Formula, Space group, Functional, Result
cubic ZrAuIn, F-43m, DFT-r2SCAN, unit cell volume 270.5 Å³; number of atoms in the cell 12; volume per atom 22.54 Å³
MgSnN2, R3m, DFT (LDA), unit cell volume (hexagonal axes) 164.5 Å³; number of formula units Z 3
monoclinic SiTe2O8, P2_1, DFT-HSE06, unit cell volume (22 atoms) 241.8 Å³; volume per atom 10.99 Å³
tetragonal TiVGa2, P4/mmm, DFT-r2SCAN, unit cell volume 59.28 Å³; number of atoms in the cell 4; volume per atom 14.82 Å³
trigonal Cd3S2Te, P-3m1, PET-MAD-S 1.6 (machine-learned potential), unit cell volume 135.7 Å³; number of formula units Z 1; volume per atom 22.61 Å³
tetragonal CsRbZn2Bi2, P4mm, MACE-MPA-0 (machine-learned potential), unit cell volume 218.2 Å³; number of formula units Z 1; volume per atom 36.37 Å³
rhombohedral Ti9SnSi2C6, R3m, DFT-r2SCAN, unit cell volume (hexagonal axes) 671.2 Å³; number of atoms in the cell 54
MgSeO3·6H2O, R3, r2SCAN+rVV10, "unit cell volume (hexagonal axes, Z = 3) 574.1 Å³; volume per atom 8.320 Å³"
Co3Ni3In2, Fmmm, DFT-PBEsol, unit cell volume (Z = 4) 401.6 Å³
monoclinic NiCo(TeO3)2, C2, r2SCAN+U, unit cell volume (Z = 2) 286.2 Å³
orthorhombic W3GeSi5, Fmm2, DFT-PBE, unit cell volume (Z = 4) 502.9 Å³; volume per atom 13.97 Å³
tetragonal Nb4TaAlMo2, P4/mmm, DFT-r2SCAN, unit cell volume (Z = 1) 137.0 Å³; volume per atom 17.13 Å³